Crystal  Theory  Remark  Thermal conductivity (Allen-Feldman, 300 K) [W/(m K)]  Thermal diffusivity at room temperature [mm²/s]
amorphous C₀.₅₄Si₀.₄₆ (mass density 2.310 g cm⁻³)  r²SCAN+rVV10  a learned potential made the glass; this method failed its lab check; its conductivities tend to be low  1.05  0.577